cesium zirconate (Cs2ZrO3) (#63); r2SCAN; bulk modulus: 46 GPa
La2RhSi2 (#12); r2SCAN; bulk modulus: 79 GPa
MnNiPtZn (#119); r2SCAN; bulk modulus: 173 GPa
Y2BiO2 (#139); r²SCAN+rVV10; bulk modulus: 79 GPa
CaRh4Ga2Si (#166); r2SCAN; bulk modulus: 85 GPa
Ba2Zn3InAl4 (P-4m2); r2SCAN; bulk modulus: 52 GPa
Ru15CuB24 (P3m1); r2SCAN; bulk modulus: 305 GPa
tribarium diantimonide (Ba3Sb2) (#62); r²SCAN+rVV10; bulk modulus: 27 GPa
ZrRhPtIn (#119); r2SCAN; bulk modulus: 182 GPa
YIr2P (#141); r2SCAN; bulk modulus: 199 GPa
Y6Ge3AsS2 (C2/m); r2SCAN; bulk modulus: 76 GPa
Fe2CoSn3 (#65); r2SCAN; bulk modulus: 93 GPa
Ti5Pt3 (#115); r2SCAN; bulk modulus: 189 GPa
AuGeTe2 (Pmm2); r²SCAN+rVV10; bulk modulus: 68 GPa
ScRuAl3 (#221); r2SCAN; bulk modulus: 131 GPa
Y2GaSnGe (#59); r2SCAN; bulk modulus: 74 GPa
CsRh2P2 (#139); r2SCAN; bulk modulus: 61 GPa
Y3Mg4S8 (#12); r2SCAN; bulk modulus: 77 GPa
mullite-type PbAlO(BO3); optB86b-vdW; bulk modulus: 86 GPa
CdSiO3 (R-3); WC; bulk modulus: 185 GPa
Mo4ZnGeC2 (P-6m2); r2SCAN; bulk modulus: 208 GPa
Mg8AgAu2 (#71); r2SCAN; bulk modulus: 60 GPa
Mg3B4 (R-3m); r2SCAN; bulk modulus: 113 GPa
MgZr3O (Pm-3m); r2SCAN; bulk modulus: 123 GPa